Calculations on Zn3AuCa (I4mm, no. 107) with r²SCAN yield a density of states at the Fermi level with spin-orbit coupling of 0.43 per eV per atom.
With r²SCAN, we obtain for Ga2MgNd (I4_1/amd, no. 141) a formation energy from the elements of -0.6 eV per atom.
With r2SCAN+rVV10, we obtain for U2ScK3Se6 (C2/m, no. 12) a conduction-band density-of-states effective mass of 0.60 m_0, an effective density of states for electrons at T = 300 K of 1.2e+19 cm⁻³, a splitting between the lowest CB and the next like-spin CB of 0.39 eV, an E_CBM(opposite spin) − E_CBM of 0.32 eV, a m_h* of 2.1 m_0 and a m*_DOS,h of 6.0 m_0.
Calculations on the (100) surface of NiSb2O4 (P42/mbc) (ending in SbO2 (out of Sb2O2) over Sb (out of Sb2O2) and O, from the bulk band edges) with r2SCAN+U yield an E_vac − E_CBM of 4.4 eV.
With r²SCAN, we obtain for Zn6Au2Ba (P4/mmm, no. 123) a mean atoms-in-molecules (AIM) basin volume for Ba of 25.1 Å^3, a mean atoms-in-molecules (AIM) basin volume for Au of 26.1 Å^3 and a mean atoms-in-molecules (AIM) basin volume for Zn of 15.5 Å^3.
Calculations on AuScHg (P-62m, no. 189) with SG4 yield an atomic volume of 20 A^3/atom.
Calculations on Li substituting for Cu in Ca4Cu (Pm-3m) (1 in 8) with HSE (remark: doubtful: it includes the strain energy of another functional's geometry) yield a substitution energy of 0.8 eV.
Calculations on AcFeHfO5 (C2/c) with HSE yield a calculated bandgap of 4.4 eV.
With HSE06@PBE, we obtain for alpha-RuP4 (P21/c) a calculated smallest valence-to-conduction band gap at the same k-point of 1.488 eV. Experimentally, it has a band gap of 0.38 eV (r, CdP4 type, powder, 300 to 500 K, thermal gap, twice the resistivity activation energy, resistivity vs temperature).
Calculations on C7H6BrNO (P2_12_12_1, no. 19) with r2SCAN+rVV10 yield a distance between the nearest hydrogen and oxygen atoms of 1.01 Å, a distance between the nearest carbon and hydrogen atoms of 1.08 Å, a distance between the nearest carbon and nitrogen atoms of 1.28 Å, a NN C–C separation of 1.38 Å and a distance between the nearest carbon and bromine atoms of 1.90 Å.
With r2SCAN with spin–orbit coupling, we obtain for n-type carriers in Th3P4-type Zr3N4 (remark: The undoped crystal's own electrons and holes change the coefficient by 10 μV/K or more up to 10¹⁸ per cm³ at 900 K, and the second set's often at heavier doping and lower temperature too. Those values hang on the gap, and on giving electrons and holes the same relaxation time. r2SCAN usually makes a gap too narrow. HSE06 gives these bands a gap of 1.53 eV) a maximum power factor divided by relaxation time at 300 K of 5.2 ×10¹⁰ W/(m K² s), a maximum power factor divided by relaxation time at 600 K of 14 ×10¹⁰ W/(m K² s) and a maximum power factor divided by relaxation time at 900 K of 26 ×10¹⁰ W/(m K² s).
Calculations on Y6PN2S2 (C2/m, no. 12) with r²SCAN yield a number of electrons in occupied 4d states per Y atom of 1.8, an Y 4d-band center vs. E_F (occupied states) of -2.98 eV, a number of electrons in occupied 3p states per P atom of 3.9, a P 3p-band center vs. E_F (occupied states) of -3.14 eV, a number of electrons in occupied 2p states per N atom of 4.2 and a N 2p-band center vs. E_F (occupied states) of -3.65 eV.
Calculations on Pt6Mg5Ge (Cmmm, no. 65) with r²SCAN yield a formation energy from the elements of -0.8 eV per atom.
With r2SCAN+rVV10, we obtain for Si$_{27.4}$Y$_{4.1}$Al$_{3.7}$Mg$_{2.2}$O$_{50}$N$_{12.5}$ glass (remark: a learned potential made the glass) a high-frequency dielectric constant of 2.86 and an ε(0) of 7.39.
With r2SCAN with spin–orbit coupling, we obtain for n-type carriers in PdPS (Pbcn, no. 60) (remark: The undoped crystal's own electrons and holes change the coefficient by 10 μV/K or more up to 10¹⁸ per cm³ at 900 K, and the second set's often at heavier doping and lower temperature too. Those values hang on the gap, and on giving electrons and holes the same relaxation time. r2SCAN usually makes a gap too narrow. HSE06 gives these bands a gap of 1.80 eV) a thermopower at 600 K for a doping level of 1e+18 cm⁻³ of -676 uV/K, a thermopower at 600 K for a doping level of 1e+19 cm⁻³ of -478 uV/K, a thermopower at 600 K for a doping level of 1e+20 cm⁻³ of -282 uV/K and a thermopower at 600 K for a doping level of 1e+21 cm⁻³ of -102 uV/K.
With r2SCAN+rVV10, we obtain for ScBa3Te5(10-11) (P6_3/mcm, no. 193) (terminated by a half layer of BaTe over Te) an average surface stress (f_xx + f_yy)/2 (positive in tension) of 0.0 N/m.
Calculations on Al3Pt4Y (R-3m, no. 166) with r²SCAN yield a calculated band-gap energy (incl. SOC) of 0.00 eV.
Calculations on Fe3La2Si5 (Ibam, no. 72) with r²SCAN yield a number of electrons in occupied 5d states per La atom of 2.5, a La 5d-band center vs. E_F (occupied states) of -2.99 eV, a number of electrons in occupied 4f states per La atom of 0.2, a La 4f-band center vs. E_F (occupied states) of -1.92 eV, a number of electrons in occupied 3d states per Fe atom of 6.9 and a Fe 3d-band center vs. E_F (occupied states) of -2.30 eV.
With HSE, we obtain for U2SbAsSe2 (P2_1/m, no. 11) (2:2 superlattice) (remark: doubtful: it includes the strain energy of another functional's geometry) a formation energy from the elements of -1.4 eV per atom.
With r²SCAN, we obtain for FrLiZnS2 (I-4m2) a V_zz(Zn) of 2.81 ×10²¹ V/m², a η of the EFG at Zn of 0.00, a magnitude of the Zn quadrupole coupling constant of 8.28 MHz, a highest pure quadrupole resonance frequency of zinc of 2.48 MHz, a V_zz(S) of 7.69 ×10²¹ V/m² and a η of the EFG at S of 0.80.
With r2SCAN+U shifted to the HSE06 gap, we obtain for monoclinic Mo2FeBi3O12 a zero-frequency electronic refractive index of 2.31, a clamped-ion dielectric permittivity ε(∞) of 5.33, a RI at 589 nm of 2.41, a zero-frequency electronic birefringence Δn(0) of 0.094, a Δn at 589 nm of 0.124 and an Abbe value of 17.
With r²SCAN, we obtain for CoMg23Y6 (Fm-3m, no. 225) an on-site magnetic moment m_Y of 0.11 Bohr magnetons and an on-site magnetic moment m_Co of -1.01 Bohr magnetons.
Calculations on a substitutional K impurity at the Cs site in TcCs2F6 (P-3m1, no. 164) (16.7% K substitution) with r²SCAN yield a lattice parameter a of 6.173 Å, a cell length c of 4.986 Å, a mean dopant–neighbour distance over the 12 closest atoms of 3.066 Å and an atomic volume change ΔΩ/Ω_0 of -2.183 %.
Calculations on VCrF7 (P-1, no. 2) with r2SCAN+U+rVV10 yield a formation energy from the elements of -3.0 eV per atom.